We ran r2SCAN meta-GGA on BaZrN2 (P4/nmm, No. 129) and found that its D_calc is 5.83 g/cm^3, its energy relative to the most stable decomposition products is -136 meV per atom and its atomisation energy per atom is 5.86 eV per atom.
When VBe4C3 (P63/mmc, No. 194) is calculated with r2SCAN meta-GGA, the D_calc is 3.50 g/cm^3, the energy relative to the most stable decomposition products is 78 meV per atom, the atomisation energy per atom is 5.63 eV per atom and the DOS(E_F) is 0.15 per eV per atom.
We ran DFT (PBE) on CsZnBi (P213) and found that its D_calc is 5.66 g/cm^3, its energy relative to the most stable decomposition products is 35 meV per atom and its atomisation energy per atom is 1.68 eV per atom.
When Cs2O2 (Immm) is measured, the density is 4.74 g/cm³ (powder, X-ray density). When Cs2O2 (Immm) is calculated with r2SCAN+rVV10, the D_calc is 4.86 g/cm^3, the energy relative to the most stable decomposition products is -88 meV per atom and the atomisation energy per atom is 3.04 eV per atom.